Task: estimate the r²SCAN+U+rVV10 result for Br3Fe (R-3) (temperature: 600 K).
Answer: median mean free path of heat-carrying phonons 9.2 nm, median group velocity vg of the heat carriers 1.7 km s⁻¹ and median relaxation time of heat-carrying phonons 4.8 ps

Task: estimate the r²SCAN result for post-perovskite CaO3Pt (temperature: 600 K).
Answer: median mean free path of heat-carrying phonons 20 nm, median group velocity vg of the heat carriers 3.1 km s⁻¹ and median relaxation time of heat-carrying phonons 5.9 ps

Task: estimate the r²SCAN+rVV10 result for Bi2Se3 (P21/m) (at 300 K).
Answer: median mean free path of heat-carrying phonons 30 nm, median group velocity vg of the heat carriers 1.3 km s⁻¹ and median relaxation time of heat-carrying phonons 20 ps

Task: estimate the r²SCAN result for AsBaBiO5 (P-1) (temperature: 600 K).
Answer: median mean free path of heat-carrying phonons 11 nm, median group velocity vg of the heat carriers 2.1 km s⁻¹ and median relaxation time of heat-carrying phonons 4.9 ps

Q: What does r²SCAN+U give for MgNiO3 (R-3) (temperature: 600 K)?
A: The median mean free path of heat-carrying phonons is 25 nm, the median group velocity vg of the heat carriers is 4.4 km s⁻¹ and the median relaxation time of heat-carrying phonons is 4.6 ps.

Task: estimate the r²SCAN result for PdSb2O6 (P42/mnm) (at 600 K).
Answer: median mean free path of heat-carrying phonons 33 nm, median group velocity vg of the heat carriers 3.2 km s⁻¹ and median relaxation time of heat-carrying phonons 9.0 ps

Q: What does r²SCAN give for F6GaRu (R-3) (temperature: 300 K)?
A: The median mean free path of heat-carrying phonons is 33 nm, the median group velocity vg of the heat carriers is 3.6 km s⁻¹ and the median relaxation time of heat-carrying phonons is 9.1 ps.

Q: What does r²SCAN give for La13Gd3O24 (C2) (at 600 K)?
A: The median mean free path of heat-carrying phonons is 41 nm, the median group velocity vg of the heat carriers is 2.5 km s⁻¹ and the median relaxation time of heat-carrying phonons is 12 ps.

Task: estimate the r²SCAN result for CuK6O8Si2 (P-1) (temperature: 300 K).
Answer: median mean free path of heat-carrying phonons 9.6 nm, median group velocity vg of the heat carriers 2.4 km s⁻¹ and median relaxation time of heat-carrying phonons 3.3 ps

Task: estimate the r²SCAN result for CrIr3 (Pm-3m) (temperature: 300 K).
Answer: median mean free path of heat-carrying phonons 26 nm, median group velocity vg of the heat carriers 2.2 km s⁻¹ and median relaxation time of heat-carrying phonons 14 ps

Q: What does r²SCAN give for GeHf3 (P4_2/n) (temperature: 300 K)?
A: The median mean free path of heat-carrying phonons is 31 nm, the median group velocity vg of the heat carriers is 2.0 km s⁻¹ and the median relaxation time of heat-carrying phonons is 15 ps.

Task: estimate the r²SCAN result for InVO4 (Cmcm) (at 300 K).
Answer: median mean free path of heat-carrying phonons 79 nm, median group velocity vg of the heat carriers 2.9 km s⁻¹ and median relaxation time of heat-carrying phonons 27 ps

Task: estimate the r²SCAN result for CeS2 (Pnma) (at 300 K).
Answer: median mean free path of heat-carrying phonons 23 nm, median group velocity vg of the heat carriers 2.5 km s⁻¹ and median relaxation time of heat-carrying phonons 8.9 ps

Q: What does r²SCAN give for orthorhombic cordierite Al4Mg2O18Si5 (temperature: 300 K)?
A: The median mean free path of heat-carrying phonons is 80 nm, the median group velocity vg of the heat carriers is 4.1 km s⁻¹ and the median relaxation time of heat-carrying phonons is 17 ps.

Q: What does r²SCAN give for monoclinic O7P2Si (temperature: 600 K)?
A: The median mean free path of heat-carrying phonons is 7.3 nm, the median group velocity vg of the heat carriers is 3.7 km s⁻¹ and the median relaxation time of heat-carrying phonons is 2.2 ps.

Task: estimate the r²SCAN result for Ba4Nb2TeO12 (R3m) (at 600 K).
Answer: median mean free path of heat-carrying phonons 11 nm, median group velocity vg of the heat carriers 2.7 km s⁻¹ and median relaxation time of heat-carrying phonons 3.2 ps

Q: What does r²SCAN give for infinite-layer CaCuO2 (temperature: 600 K)?
A: The median mean free path of heat-carrying phonons is 3.8 nm, the median group velocity vg of the heat carriers is 4.0 km s⁻¹ and the median relaxation time of heat-carrying phonons is 1.0 ps.

Task: estimate the r²SCAN+U result for C2LiMnO6 (P-1) (temperature: 300 K).
Answer: median mean free path of heat-carrying phonons 12 nm, median group velocity vg of the heat carriers 3.9 km s⁻¹ and median relaxation time of heat-carrying phonons 3.3 ps

Q: What does r²SCAN give for MgO5Zr2 (Cmcm) (temperature: 300 K)?
A: The median mean free path of heat-carrying phonons is 73 nm, the median group velocity vg of the heat carriers is 3.6 km s⁻¹ and the median relaxation time of heat-carrying phonons is 19 ps.

Q: What does r²SCAN give for Ca2HfO6Sn (P2_1/c) (temperature: 300 K)?
A: The median mean free path of heat-carrying phonons is 45 nm, the median group velocity vg of the heat carriers is 3.3 km s⁻¹ and the median relaxation time of heat-carrying phonons is 10 ps.

Task: estimate the r²SCAN+rVV10 result for Al4CaTe7 (Pmn2_1) (temperature: 600 K).
Answer: median mean free path of heat-carrying phonons 18 nm, median group velocity vg of the heat carriers 1.5 km s⁻¹ and median relaxation time of heat-carrying phonons 11 ps

Task: estimate the r²SCAN result for Ca2VO4Cl (Pbcm) (at 600 K).
Answer: median mean free path of heat-carrying phonons 2.6 nm, median group velocity vg of the heat carriers 2.4 km s⁻¹ and median relaxation time of heat-carrying phonons 1.1 ps

Task: estimate the r²SCAN+U result for Mn3O4 (I41/amd) (at 600 K).
Answer: median mean free path of heat-carrying phonons 23 nm, median group velocity vg of the heat carriers 3.2 km s⁻¹ and median relaxation time of heat-carrying phonons 6.2 ps

Task: estimate the r²SCAN+rVV10 result for ordered GaSe0.5S0.5 (P-3m1) (temperature: 600 K).
Answer: median mean free path of heat-carrying phonons 44 nm, median group velocity vg of the heat carriers 2.3 km s⁻¹ and median relaxation time of heat-carrying phonons 16 ps

Task: estimate the r²SCAN result for NdMnSbO (P4/nmm) (at 300 K).
Answer: median mean free path of heat-carrying phonons 25 nm, median group velocity vg of the heat carriers 2.0 km s⁻¹ and median relaxation time of heat-carrying phonons 13 ps

Task: estimate the r²SCAN+U result for BiCaFeLaO6 (Pc) (temperature: 300 K).
Answer: median mean free path of heat-carrying phonons 18 nm, median group velocity vg of the heat carriers 2.6 km s⁻¹ and median relaxation time of heat-carrying phonons 5.1 ps

Q: What does r²SCAN+U give for CrO3W (P2_1/c) (temperature: 300 K)?
A: The median mean free path of heat-carrying phonons is 61 nm, the median group velocity vg of the heat carriers is 3.0 km s⁻¹ and the median relaxation time of heat-carrying phonons is 17 ps.